DFT results

Crystal & Symmetry & Theory & Remark & M$_{tot}$ [μB per formula unit] \\
\hline
Nb$_3$MnFe$_2$ & P4/mmm & rSCAN & another spin order may be lower & 2.25 \\
YAu$_2$Si$_2$ & I4/mmm & GGA-PBE & - & 0.00 \\
Ba$_5$SrO$_2$(CO$_4$)$_2$ & P1 & r²SCAN & - & 0.00 \\
InBrF$_2$ & P3$_2$21 & r2SCAN+rVV10 & - & 0.00 \\
Cr3CoAs4 & P2/m & GGA-PBEsol & - & 6.83 \\
MgZnSe$_2$ & P3m1 & HSE & - & 0.00 \\
MoReSe$_4$ & P$\bar{6}$m2 & vdW-DF-C09 & - & 0.00 \\
Cu2SnBr6 & P21/c & r2SCAN+rVV10 & - & 0.00 \\